* amorphous Sb48Se52: r2SCAN with HSE06's shift (remark: a learned potential made the glass; this method failed a lab check: Tauc gap, between like materials) calculated optical gap E_opt from Tauc extrapolation 0.997 eV
* non-crystalline GeAsTeSe (atomic ratio Ge:As:Te:Se = 50:14:26:10): r2SCAN with HSE06's shift (remark: a learned potential made the glass; this method failed a lab check: Tauc gap, between like materials) calculated optical gap E_opt from Tauc extrapolation 0.382 eV
* non-crystalline Si21.6Li14.5Al5.4O58.5: r2SCAN with HSE06's shift (remark: a learned potential made the glass) calculated optical gap E_opt from Tauc extrapolation 6.546 eV, real part of the refractive index at 633 nm 1.523
* non-crystalline GeSiSbSe (atomic ratio Ge:Si:Sb:Se = 12:28:14:46): r2SCAN with HSE06's shift (remark: a learned potential made the glass; this method failed a lab check: Tauc gap, between like materials) calculated optical gap E_opt from Tauc extrapolation 1.291 eV
* amorphous Si57Al34B9 oxynitride with 25% N: r2SCAN with HSE06's shift (remark: a learned potential made the glass) calculated optical gap E_opt from Tauc extrapolation 5.651 eV, real part of the refractive index at 633 nm 1.664
* non-crystalline Si29.2P2.3Al1.7O66.8: r2SCAN with HSE06's shift (remark: a learned potential made the glass) calculated optical gap E_opt from Tauc extrapolation 7.633 eV, real part of the refractive index at 633 nm 1.479
* non-crystalline Si29.7Mg11.4B2.6O19.7N36.6: r2SCAN with HSE06's shift (remark: a learned potential made the glass) calculated optical gap E_opt from Tauc extrapolation 4.998 eV, real part of the refractive index at 633 nm 1.844
* non-crystalline GeAsTeSe (atomic ratio Ge:As:Te:Se = 37:6:20:37): r2SCAN with HSE06's shift (remark: a learned potential made the glass; this method failed a lab check: Tauc gap, between like materials) calculated optical gap E_opt from Tauc extrapolation 0.874 eV
* non-crystalline Si28.5Mg14.7O27.3N29.6: r2SCAN with HSE06's shift (remark: a learned potential made the glass) calculated optical gap E_opt from Tauc extrapolation 5.132 eV, real part of the refractive index at 633 nm 1.814
* non-crystalline Ti16.2Al9.8Nb7.7O66.3: r2SCAN with HSE06's shift (remark: a learned potential made the glass) calculated optical gap E_opt from Tauc extrapolation 4.130 eV, real part of the refractive index at 633 nm 2.189
* non-crystalline Si26.8Al12.4Ca2.1O28.2N30.6: r2SCAN with HSE06's shift (remark: a learned potential made the glass) calculated optical gap E_opt from Tauc extrapolation 4.985 eV, real part of the refractive index at 633 nm 1.823
* non-crystalline Si37.8Ca4.2O14.5N43.5: r2SCAN with HSE06's shift (remark: a learned potential made the glass) calculated optical gap E_opt from Tauc extrapolation 4.98 eV, real part of the refractive index at 633 nm 1.919